Calculated properties

According to DFT-r2SCAN, 99Ru Mössbauer spectroscopy of orthorhombic Ru₃VP₂ (space group #26) has an average isomer shift relative to Ru metal of -0.40 mm/s.
At the DFT-r2SCAN level, 99Ru Mössbauer spectroscopy of tetragonal AlRu₅Hf₄ (space group #123) shows an average isomer shift relative to Ru metal of -0.17 mm/s.